DFT results

r2SCAN+U run on angelellite (Fe4O11As2), at 600 K finished: frequency below which heat is carried in 100 nm grains (50%) = 79 cm-1, frequency below which heat is carried in 100 nm grains (90%) = 241 cm-1
r2SCAN run on Ba4ZrO6 (R-3c), at 300 K finished: frequency below which heat is carried in 100 nm grains (50%) = 59 cm-1, frequency below which heat is carried in 100 nm grains (90%) = 213 cm-1
r2SCAN+rVV10 run on monoclinic AlGaSe3 (No. 9), at 600 K finished: frequency below which heat is carried in 100 nm grains (50%) = 45 cm-1, frequency below which heat is carried in 100 nm grains (90%) = 97 cm-1
r2SCAN run on chalcopyrite BeGeAs2, at 600 K finished: frequency below which heat is carried in 100 nm grains (50%) = 86 cm-1, frequency below which heat is carried in 100 nm grains (90%) = 166 cm-1
r2SCAN+rVV10 run on rhombohedral SnZnAs2 (No. 160), at 600 K finished: frequency below which heat is carried in 100 nm grains (50%) = 54 cm-1, frequency below which heat is carried in 100 nm grains (90%) = 101 cm-1
r2SCAN+rVV10 run on trigonal ordered GaSe0.5S0.5 (No. 164), at 600 K finished: frequency below which heat is carried in 100 nm grains (50%) = 73 cm-1, frequency below which heat is carried in 100 nm grains (90%) = 123 cm-1
r2SCAN run on monoclinic ordered Sc2Se0.5S2.5 (No. 12), at 300 K finished: frequency below which heat is carried in 100 nm grains (50%) = 83 cm-1, frequency below which heat is carried in 100 nm grains (90%) = 203 cm-1
r2SCAN+rVV10 run on monoclinic VSc2Te4 (No. 8), at 300 K finished: frequency below which heat is carried in 100 nm grains (50%) = 53 cm-1, frequency below which heat is carried in 100 nm grains (90%) = 95 cm-1
r2SCAN+rVV10 run on tetragonal ZnCd2Hg2Te5 (No. 119), at 300 K finished: frequency below which heat is carried in 100 nm grains (50%) = 47 cm-1, frequency below which heat is carried in 100 nm grains (90%) = 83 cm-1
r2SCAN+rVV10 run on orthorhombic CrSBr (No. 59), at 300 K finished: frequency below which heat is carried in 100 nm grains (50%) = 101 cm-1, frequency below which heat is carried in 100 nm grains (90%) = 224 cm-1
r2SCAN+rVV10 run on orthorhombic Sc2Te3 (No. 70), at 600 K finished: frequency below which heat is carried in 100 nm grains (50%) = 40 cm-1, frequency below which heat is carried in 100 nm grains (90%) = 110 cm-1
r2SCAN run on rhombohedral CaRb2P2O6 (No. 166), at 300 K finished: frequency below which heat is carried in 100 nm grains (50%) = 89 cm-1, frequency below which heat is carried in 100 nm grains (90%) = 301 cm-1
r2SCAN run on SmPS4 (I41/acd), at 600 K finished: frequency below which heat is carried in 100 nm grains (50%) = 36 cm-1, frequency below which heat is carried in 100 nm grains (90%) = 70 cm-1
r2SCAN run on hexagonal CuGdO2 (No. 194), at 600 K finished: frequency below which heat is carried in 100 nm grains (50%) = 59 cm-1, frequency below which heat is carried in 100 nm grains (90%) = 153 cm-1
r2SCAN+U run on rhombohedral TiGa2CoO6 (No. 146), at 300 K finished: frequency below which heat is carried in 100 nm grains (50%) = 95 cm-1, frequency below which heat is carried in 100 nm grains (90%) = 223 cm-1
r2SCAN run on Mg2SiO4 (Fd-3m), at 300 K finished: frequency below which heat is carried in 100 nm grains (50%) = 197 cm-1, frequency below which heat is carried in 100 nm grains (90%) = 379 cm-1
r2SCAN run on monoclinic InF2 (No. 15), at 300 K finished: frequency below which heat is carried in 100 nm grains (50%) = 48 cm-1, frequency below which heat is carried in 100 nm grains (90%) = 409 cm-1
r2SCAN run on monoclinic NbTaO5 (No. 9), at 300 K finished: frequency below which heat is carried in 100 nm grains (50%) = 77 cm-1, frequency below which heat is carried in 100 nm grains (90%) = 252 cm-1
r2SCAN run on cubic Cr4AlAgSe8 (No. 216), at 600 K finished: frequency below which heat is carried in 100 nm grains (50%) = 44 cm-1, frequency below which heat is carried in 100 nm grains (90%) = 124 cm-1
r2SCAN run on rhombohedral ZnBiO3 (No. 146), at 300 K finished: frequency below which heat is carried in 100 nm grains (50%) = 45 cm-1, frequency below which heat is carried in 100 nm grains (90%) = 206 cm-1
r2SCAN run on trigonal PdBiSbO6 (No. 163), at 300 K finished: frequency below which heat is carried in 100 nm grains (50%) = 78 cm-1, frequency below which heat is carried in 100 nm grains (90%) = 261 cm-1
r2SCAN+U run on orthorhombic Pt2PdFeO6 (No. 65), at 600 K finished: frequency below which heat is carried in 100 nm grains (50%) = 108 cm-1, frequency below which heat is carried in 100 nm grains (90%) = 342 cm-1
r2SCAN run on monoclinic ZnMgSi2O6 (No. 15), at 600 K finished: frequency below which heat is carried in 100 nm grains (50%) = 97 cm-1, frequency below which heat is carried in 100 nm grains (90%) = 568 cm-1
r2SCAN+U run on monoclinic Ga4MnO8 (No. 12), at 600 K finished: frequency below which heat is carried in 100 nm grains (50%) = 111 cm-1, frequency below which heat is carried in 100 nm grains (90%) = 287 cm-1
r2SCAN+rVV10 run on monoclinic ZrCaK2Se4 (No. 10), at 300 K finished: frequency below which heat is carried in 100 nm grains (50%) = 70 cm-1, frequency below which heat is carried in 100 nm grains (90%) = 140 cm-1
r2SCAN run on hexagonal BeLa3SbS7 (No. 173), at 600 K finished: frequency below which heat is carried in 100 nm grains (50%) = 34 cm-1, frequency below which heat is carried in 100 nm grains (90%) = 103 cm-1
r2SCAN run on NbSbO4 (Pna21), at 300 K finished: frequency below which heat is carried in 100 nm grains (50%) = 63 cm-1, frequency below which heat is carried in 100 nm grains (90%) = 307 cm-1
r2SCAN run on tetragonal Ga2MgSiAs4 (No. 121), at 600 K finished: frequency below which heat is carried in 100 nm grains (50%) = 65 cm-1, frequency below which heat is carried in 100 nm grains (90%) = 151 cm-1
r2SCAN run on rhombohedral IrScBa3O6 (No. 167), at 300 K finished: frequency below which heat is carried in 100 nm grains (50%) = 77 cm-1, frequency below which heat is carried in 100 nm grains (90%) = 257 cm-1
r2SCAN+rVV10 run on rhombohedral ordered Hg0.5Cd0.5S (No. 160), at 300 K finished: frequency below which heat is carried in 100 nm grains (50%) = 53 cm-1, frequency below which heat is carried in 100 nm grains (90%) = 119 cm-1
r2SCAN run on CaMgO2 (Pmmn), at 300 K finished: frequency below which heat is carried in 100 nm grains (50%) = 207 cm-1, frequency below which heat is carried in 100 nm grains (90%) = 407 cm-1
r2SCAN run on monoclinic Zr3Ba2O8 (No. 12), at 600 K finished: frequency below which heat is carried in 100 nm grains (50%) = 58 cm-1, frequency below which heat is carried in 100 nm grains (90%) = 231 cm-1